DFT-r2SCAN gives Cu2MgSiTe4 (I-42m, tetragonal) a heat of formation of -0.34 eV atom⁻¹.
r2SCAN+rVV10 predicts that Cs2HgP2S6 (R-3m, rhombohedral) has a heat of formation of -0.68 eV atom⁻¹.
DFT-r2SCAN gives CuMn4PaS8 (R3m, rhombohedral) a heat of formation of -1.11 eV atom⁻¹.
r2SCAN+rVV10 gives YSiI (P-3m1, trigonal) a heat of formation of -1.17 eV atom⁻¹.
DFT-r2SCAN gives Ta2AgAl3 (P6_3/mmc, hexagonal) a heat of formation of -0.27 eV atom⁻¹.
DFT-PBEsol predicts that Pd2RhIn3 (P-3m1, trigonal) has a heat of formation of -0.48 eV atom⁻¹.
DFT-r2SCAN gives Fr2ZnGe (Cmcm, orthorhombic) a heat of formation of -0.13 eV atom⁻¹.
SevenNet-0 (machine-learned potential) predicts that Ni2AuPb (P4/mmm, tetragonal) has a heat of formation of 0.15 eV atom⁻¹.
DFT-PBEsol predicts that 2H-AuAlO2 (P63/mmc) has a heat of formation of -1.94 eV atom⁻¹.
vdW-DF gives Zn2SnGeO6 (R3) a heat of formation of -1.52 eV atom⁻¹.
HSEsol predicts that rutile ZnF2 has a heat of formation of -2.51 eV atom⁻¹. When it is measured, the formation enthalpy is -764.4 kJ/mol (298 K, fluorine bomb calorimetry).
SevenNet-l3i5 (machine-learned potential) gives SnPbZn2SeTe3 (Pm) a heat of formation of -0.38 eV atom⁻¹.